Computed values

Crystal  Space group  Method  Remark  Result
cubic pyrochlore calcium pyrotantalate  -  r²SCAN  -  net magnetic moment 0.00 μB/formula unit
Ni6IrPt  P4/mmm  GGA-PBEsol  -  net magnetic moment 3.40 μB/formula unit
BaMn2SbAs  I4mm  PBEsol+SOC  not the ground state  net magnetic moment 4.12 μB per formula unit
WNbCrN3  R32  SCAN  another spin order may be lower  magnetic moment 1.87 μB per formula unit
Mn2Fe2PdNi3  Pmmm  GGA-PBEsol  another spin order may be lower  net moment 14.62 μB/formula unit
AcWN3  R3c  r²SCAN+rVV10  -  net moment per formula unit 0.00 μB
Ru3Co3Pt2Ni2  P4mm  GGA-PBEsol  another spin order may be lower  total spin moment per formula unit 3.54 μB
orthorhombic potassium sulfocyanide  -  HSE06  -  net magnetic moment 0.00 μB/formula unit
CoRhIr2  P4/mmm  r²SCAN  -  magnetic moment 2.07 μB/formula unit
Mg2RuGa  P63/mmc  r²SCAN  -  magnetic moment 0.00 μB per formula unit
BaIr  R-3m  r²SCAN+rVV10  -  magnetic moment 0.9 μB per formula unit
Mg3InN  Pm-3m  r²SCAN+rVV10  -  magnetic moment 0.00 μB per formula unit
ScCoPd  Imma  GGA-PBE  another spin order may be lower  total magnetic moment per formula unit 0.99 μB
Li2PdO2  Immm  GGA-PBEsol  -  net moment per formula unit 0.00 μB
BaPt5In2  I4/mmm  r²SCAN  -  total spin moment per formula unit 0.00 μB
Rb2CuNbTe4  Pca21  r²SCAN  -  total spin moment 0.00 μB per formula unit
PtV2Ge4  R-3m  HISS  another spin order may be lower  total magnetic moment 4.99 μB per formula unit
LiMnFeF6  P321  r²SCAN+U  -  magnetic moment per formula unit 0.00 μB
CrNi3S4  P-43m  GGA-PBEsol  -  magnetic moment per formula unit 0.56 μB
K4PtS2  R-3m  HSE06  -  total spin moment 0.00 μB/formula unit
Ir3Bi2S2  R-3m  r²SCAN  -  net magnetic moment per f.u. 0.00 μ_B
Al2VO4(PO4)  P222_1  r²SCAN+U  -  total spin moment per formula unit 0.00 μB
Rh4In3Bi  Im-3m  r²SCAN+rVV10  -  total magnetic moment 1.03 μB/formula unit
NbWO5  P-1  r²SCAN+U  -  total moment μ_tot 0.00 μB per formula unit
hexagonal gadolinium sesquioxide  -  r²SCANh  other calculations of this phase find no net moment  total magnetic moment 14.0 μB/formula unit
Y2InSn3  Cmmm  r²SCAN  -  net magnetic moment per f.u. 0.00 μ_B
Li2CeBeO4  I-42m  r²SCAN  -  net magnetic moment per f.u. 0.00 μ_B
CrTeBr  R3m  rVV10  another spin order may be lower  total spin moment 3.0 μB/formula unit
hydrogen fluoride (HF)  Cmcm  r²SCAN+rVV10  -  total spin moment 0.00 μB/formula unit
LaMn4Sb12  Im-3  r²SCAN  -  net magnetic moment 0.00 μB/formula unit
Y2Mg2In  Cmmm  r²SCAN  -  total spin moment per formula unit 1.51 μB
YNi3Ge2  P6/mmm  r²SCAN  the magnetic order is undecided  total spin moment 0.80 μB per formula unit